Calculated properties

DFT-r2SCAN run on MnPd7 [P-6m2] finished: formation energy per atom = -0.2 eV per atom
r²SCAN+rVV10 run on trifluorobromomethane (CBrF3) [P21/c, No. 14] finished: formation energy per atom = -1.4 eV per atom
DFT-r2SCAN run on SnCN2 [Pnma], no spin finished: formation energy per atom = 0.1 eV per atom
DFT-r2SCAN run on Cu5AlGe [P4/mmm] finished: formation energy per atom = 0.0 eV per atom
DFT-r2SCAN run on Ta3VP4 (tantalum vanadium phosphide) [P63/mmc, No. 194], no spin finished: formation energy per atom = -1.0 eV per atom
r²SCAN+rVV10 run on Pr2Cd3Sb4 (praseodymium cadmium antimonide) [Cmcm, No. 63] finished: formation energy per atom = -0.7 eV per atom
DFT-r2SCAN run on Ca2Pt3Cu intermetallic [P63/mmc, No. 194] finished: formation energy per atom = -0.9 eV per atom
DFT-PBEsol run on Zr3CdC (zirconium cadmium carbide) [Pm-3m, No. 221] finished: formation energy per atom = -0.5 eV per atom
BLYP run on Sc2MnAgC (scandium manganese silver carbide) [P4/mmm, No. 123] finished: formation energy per atom = -0.5 eV per atom
TM run on TaSi2C3 [P3m1] finished: formation energy per atom = 0.0 eV per atom
B3LYP run on naquite (iron monosilicide) finished: formation energy per atom = 0.1 eV per atom; vs expt.: formation enthalpy -76.9 kJ/mol (298 K)
DFT-r2SCAN run on Li14Mn2S9 (lithium manganese sulfide) [P-3, No. 147] finished: formation energy per atom = -1.4 eV per atom
DFT-PBEsol run on GaAlP2 (gallium aluminum phosphide) [R3m, No. 160] finished: formation energy per atom = -0.5 eV per atom
optB88-vdW run on HfNi6Ge6 (hafnium nickel germanide) [P6/mmm, No. 191] finished: formation energy per atom = -0.3 eV per atom
DFT-r2SCAN run on Na2SrNp2O7 (sodium strontium neptunium oxide) [I4/mmm, No. 139] finished: formation energy per atom = -3.0 eV per atom
rSCAN run on PdAl [P213] (remark: doubtful: it includes the strain energy of another functional's geometry) finished: formation energy per atom = -0.9 eV per atom; vs expt.: PdAl (phase not stated): formation enthalpy -185 kJ/mol